First-principles data

K2Ca(SO4)2·H2O (P21/m); r2SCAN; ΔHf: -1.99 eV per atom; vs experimental value: formation enthalpy -3177 kJ/mol for K2Ca(SO4)2(H2O) (monoclinic)